| compound | symmetry | functional | result |
|---|---|---|---|
| C3H3BrO2 | Cmc21 | rVV10 | unit-cell volume 418.8 Å³; number of formula units Z 4 |
| Mg2HgGe | Fm-3m | vdW-DF2 | unit-cell volume (Z = 4) 356.3 Å³ |
| GeTe2 | Pbcn | N12 | unit-cell volume 350.1 Å³; number of atoms in the cell 12 |
| Mg-Ir compound MgIr₈ | I4/mmm, No. 139 | r2SCAN | conventional cell volume 258.8 Å³; number of atoms in the cell 18 |
| CdZnSiTe₄ | I-4, No. 82 | HSEsol | cell volume V (14 atoms) 422.2 Å³; volume per atom 30.16 Å³ |
| In₅GaN₂P₂As₂ | P1, No. 1 | r2SCAN | cell volume 260.1 Å³; number of formula units Z 1 |
| scandium ruthenium antimonide Sc₃Ru₄Sb | R-3m, No. 166 | SevenNet-0 (machine-learned potential) | unit cell volume (hexagonal axes) 393.8 Å³; number of formula units Z 3 |
| V₂CGe | R-3m, No. 166 | r2SCAN | unit cell volume (hexagonal axes, 12 atoms) 144.1 Å³; volume per atom 12.01 Å³ |